{"formula": "film of HgIn(01-12) (R-3m) on BN(100) (F-43m)", "xc": "r2SCAN+rVV10", "shortest interatomic distance across the interface [Å]": 2.24, "interfacial dipole shift [eV]": -0.45}
{"formula": "PdPt5CoAl2", "sg": "Fmm2", "xc": "PBEsol+DMFT", "largest long-lived d-shell local moment in the paramagnetic state [μ_B]": 1.701, "maximum short-time (τ = 0) d-shell moment [μ_B]": 1.902}
{"formula": "Fm-3m CsF(100) on Pm-3m BaZrO3(100)", "xc": "r2SCAN+rVV10 with HSE06 band edges", "valence-band offset (CsF minus BaZrO3) [eV]": -2.15, "conduction-band offset (CsF minus BaZrO3) [eV]": 0.514}
{"formula": "P4/nmm ZrSiSe(001) on Fm-3m HfO2(111)", "xc": "r2SCAN+rVV10", "remark": "this method failed a lab check: work of separation", "ideal work of separation (W_sep) [J/m2]": 0.34}